Calculated properties

Formula, Space group, Case, Theory, Remark, Result
YPt₂Al₃, "P3̄m1, trigonal", "Y_{Pt}×, 54-site supercell", r²SCAN, -, mean outward relaxation of the nearest neighbours around the defect 0.163 Å; maximum atomic displacement in the host lattice 0.180 Å
RbTl₂Cu₂F₇, "I4/mmm, tetragonal", -, r²SCAN, -, absolute local spin moment on Cu including SOC 0.74 μB
WSSe, "Pm, monoclinic", "atomically thin sheet, number of layers: 4", rVV10, doubtful, surface ionisation energy 5.16 eV
PdTe2, R-3m, -, optB86b-vdW, -, net magnetic moment μ 0.00 μB/atom
RbTbO₂, "R3̄m, rhombohedral", -, r2SCANh, -, formation energy from the elements -2.95 eV atom⁻¹
Hf₂Ni₆Ga, "P3̄m1, trigonal", -, r²SCAN, -, free-carrier plasma frequency 3.45 eV; root mean square (RMS) electron velocity on the Fermi surface 3.52 ×10⁵ m/s; ρλ 16.0 ×10⁻¹⁶ Ω m²; smallest principal plasma frequency 3.04 eV; ħω_p (max) 4.15 eV; resistivity scaling figure of merit ρλ for the best axis 12.2 ×10⁻¹⁶ Ω m²
CaGe, Cmcm, -, r²SCAN, "metallic, and in good metals electrons carry most of the heat", B/G 1.32; speed of sound (longitudinal) 5.18 km s⁻¹; transverse sound velocity 3.18 km s⁻¹; average elastic wave velocity v_m 3.51 km s⁻¹; Debye temperature (Θ_D) 359 K; minimum lattice thermal conductivity κ_min 0.76 W/m-K
Mn₂RuC₆N₆, "P3̄1m, trigonal", -, N12, not the ground state, net magnetic moment μ 0.67 μB/atom
AgCuIn2Te2Se2, C2, electrons, r2SCAN + SOC, "The undoped crystal's own electrons and holes change the coefficient by 10 μV/K or more up to 10¹⁸ per cm³ at 600 K and up to 10¹⁹ at 900 K, and the second set's often at heavier doping and lower temperature too. Those values hang on the gap, and on giving electrons and holes the same relaxation time. r2SCAN usually makes a gap too narrow. HSE06 gives these bands a gap of 0.65 eV", "S (600 K, doping 1e+18 cm⁻³) -138 μV/K; S (600 K, doping 1e+19 cm⁻³) -95 μV/K"
Ba3Y2O6, I4/mmm, electrons, r2SCAN + SOC, -, maximum PF/τ at room temperature 5.6 ×10¹⁰ W/(m K² s); maximum PF/τ at 600 K 11 ×10¹⁰ W/(m K² s); maximum PF/τ at 900 K 17 ×10¹⁰ W/(m K² s)
HfCo₂SiC, "Cmcm, orthorhombic", -, HSE06, -, calculated electronic band gap 0.00 eV
V₂WSe₄S₂, "P3m1, trigonal", -, HSE06, -, calculated electronic band gap 0.74 eV